DFT (r2SCAN) run on Li2AlCoO4 (P2/m) finished: unit cell volume (Z = 1) = 63.70 Å³
DFT (r2SCAN) run on potassium indium diphosphate (KInP2O7) (P21/c) finished: unit cell volume (44 atoms) = 631.0 Å³